Computed values

crystal	symmetry	method	remark	result
Co$_{2}$Si	Fm$\bar{3}$m	HSE06 hybrid DFT	doubtful	volume of the conventional unit cell 141.5 Å³; number of formula units Z 4; volume per atom 11.79 Å³
RhAg$_{3}$F$_{7}$	Cm	r2SCAN meta-GGA	-	volume of the unit cell 306.9 Å³; number of formula units Z 2; volume per atom 13.95 Å³
ordered InP$_{0.5}$As$_{0.5}$	Pmn2$_{1}$	GGA-PBE	-	volume of the conventional unit cell 224.1 Å³; number of atoms in the cell 8
PdSc	Pm$\bar{3}$m	r2SCAN meta-GGA	-	unit cell volume 35.74 Å³; number of formula units Z 1; volume per atom 17.87 Å³
cubic Rb$_{2}$Se	-	MS2	-	cell volume 519.2 Å³; number of atoms in the cell 12
Hf$_{5}$CN$_{4}$	I4/mmm	PET-OMat-S (machine-learned potential)	-	unit cell volume (20 atoms) 236.8 Å³
Ni3O4	Imma	r²SCAN+U+rVV10	-	cell volume V (Z = 4) 271.0 Å³
Hf$_{6}$TeS	I222	optPBE-vdW	-	unit-cell volume 667.1 Å³; number of formula units Z 4
Ag$_{3}$Li$_{3}$SbAs	P3m1	GGA-PBE	-	cell volume 154.7 Å³; number of formula units Z 1
Al$_{4}$Zr$_{2}$Y	I4/mmm	r2SCAN meta-GGA	-	conventional cell volume 288.3 Å³; number of formula units Z 2; volume per atom 20.59 Å³
Al4Hf3C6	R-3m	PET-OMAD-S (machine-learned potential)	-	unit-cell volume (hexagonal axes, 39 atoms) 459.9 Å³; volume per atom 11.79 Å³
ordered Zn$_{0.25}$Cd$_{0.75}$S	P6$_{3}$mc	r2SCAN meta-GGA	-	conventional cell volume 381.1 Å³; number of atoms in the cell 16
N$_{8}$H$_{32}$Te$_{4}$Br$_{23}$Cl	P4mm	HSE06+D3	-	volume of the conventional unit cell 1179 Å³; number of atoms in the cell 68
Pt$_{3}$Sr$_{2}$O$_{8}$	C2/m	r2SCAN meta-GGA	-	volume of the conventional unit cell (Z = 2) 367.6 Å³; volume per atom 14.14 Å³
BiAgF$_{4}$	Cmmm	r2SCAN meta-GGA	-	unit cell volume 216.8 Å³; number of atoms in the cell 12
GaBe$_{2}$CuS$_{4}$	I$\bar{4}$2m	r2SCAN meta-GGA	-	cell volume (Z = 2) 262.9 Å³
GaRuMnNb	F$\bar{4}$3m	GGA-PBEsol	-	unit-cell volume 219.9 Å³; number of formula units Z 4
MgGeO$_{2}$	I4mm	HSE06+D3(BJ)	-	unit cell volume 113.3 Å³; number of formula units Z 2
TiP2	Pnma	r2SCAN meta-GGA	-	cell volume V 170.6 Å³; number of atoms in the cell 12
CsCd4P3	R-3m	PET-OMAD-S (machine-learned potential)	-	unit cell volume (hexagonal axes, Z = 3) 606.7 Å³
Pd$_{2}$Zr$_{2}$Hf	P4/mbm	r2SCAN meta-GGA	-	cell volume V 196.2 Å³; number of atoms in the cell 10
Sb3Ga3P2As4	Cm	GGA-PBEsol	-	unit-cell volume 562.5 Å³; number of formula units Z 2
SrPtAl2Si	I4mm	PET-OMAD-S (machine-learned potential)	-	volume of the conventional unit cell (10 atoms) 193.4 Å³; volume per atom 19.34 Å³
FeCoAl2	P4/mmm	GGA-PBEsol	-	cell volume V 45.40 Å³; number of atoms in the cell 4